Calculated properties

LuCuOS (Cmme, orthorhombic) by r2SCAN → conventional cell volume 247.7 Å³, number of atoms in the cell 16
gamma′-Ni3Al (Pm-3m, cubic) by revTPSS → unit cell volume 43.40 Å³, number of formula units Z 1
CdAg4As2 (R-3m, rhombohedral) by PET-OMat-S (machine-learned potential) → volume of the unit cell (hexagonal axes) 406.5 Å³, number of atoms in the cell 21, volume per atom 19.36 Å³
beta-CsCl by PBE → unit cell volume (Z = 4) 353.2 Å³